DFT results

CdAl4As4S (R3m) by r2SCAN -> E_hull 0.0 meV atom⁻¹, atomisation energy per atom 3.66 eV/atom, D_calc 3.94 g/cc
SrAgRhF6 (P312) by r2SCAN -> E_hull 49 meV atom⁻¹, atomisation energy per atom 4.16 eV/atom, D_calc 4.78 g/cc
Cs2CaPuO6 (Fm-3m) by r2SCAN -> E_hull 88 meV atom⁻¹, atomisation energy per atom 4.67 eV/atom, D_calc 6.24 g/cc, formation enthalpy with spin-orbit coupling -2.375 eV/atom
FePa6Cl15 (I4/mmm) by r2SCAN+U+rVV10 -> E_hull 131 meV atom⁻¹, D_calc 5.05 g/cc, formation enthalpy with spin-orbit coupling -1.779 eV/atom
MnZrS3 (P21/m) by r2SCAN -> E_hull 63 meV atom⁻¹, atomisation energy per atom 5.02 eV/atom, D_calc 4.28 g/cc
GdMo2SbO9 (C2/c) by r2SCAN -> E_hull 0.0 meV atom⁻¹, atomisation energy per atom 5.71 eV/atom, D_calc 4.93 g/cc, formation enthalpy with spin-orbit coupling -2.366 eV/atom
YbMg2RuH8 (P-3m1) by r2SCAN -> E_hull 25 meV atom⁻¹, atomisation energy per atom 3.00 eV/atom, D_calc 4.91 g/cc, formation enthalpy with spin-orbit coupling -0.452 eV/atom
RbKAgBi (Amm2) by r2SCAN+rVV10 -> E_hull 5 meV atom⁻¹, atomisation energy per atom 2.25 eV/atom, D_calc 4.99 g/cc, formation enthalpy with spin-orbit coupling -0.375 eV/atom
Ba2Zr3S8 (C2/m) by r2SCAN+rVV10 -> E_hull 52 meV atom⁻¹, atomisation energy per atom 5.64 eV/atom, D_calc 3.76 g/cc
C9H7FN2O (P212121) by r2SCAN+rVV10 -> E_hull 292 meV atom⁻¹, atomisation energy per atom 5.15 eV/atom, D_calc 1.61 g/cc
Li8Ta2O9 (P-1) by r2SCAN -> E_hull 0.0 meV atom⁻¹, atomisation energy per atom 5.46 eV/atom, D_calc 5.18 g/cc, formation enthalpy with spin-orbit coupling -2.615 eV/atom
Tl2TcBr5Cl (I4mm) by r2SCAN+rVV10 -> E_hull 2 meV atom⁻¹, atomisation energy per atom 3.11 eV/atom, D_calc 5.98 g/cc, formation enthalpy with spin-orbit coupling -0.839 eV/atom
CsLiNpBr5 (P-1) by r2SCAN+rVV10 -> E_hull 43 meV atom⁻¹, atomisation energy per atom 3.74 eV/atom, D_calc 4.71 g/cc, formation enthalpy with spin-orbit coupling -1.870 eV/atom
AuSiF6 (P-1) by r2SCAN+rVV10 -> E_hull 43 meV atom⁻¹, atomisation energy per atom 4.22 eV/atom, D_calc 5.85 g/cc, formation enthalpy with spin-orbit coupling -2.474 eV/atom
Cs2BiPuO6 (Fm-3m) by r2SCAN -> E_hull 35 meV atom⁻¹, atomisation energy per atom 4.41 eV/atom, D_calc 7.86 g/cc, formation enthalpy with spin-orbit coupling -2.024 eV/atom
C16H22ORu (P-1) by r2SCAN+rVV10 -> E_hull 144 meV atom⁻¹, atomisation energy per atom 4.70 eV/atom, D_calc 1.71 g/cc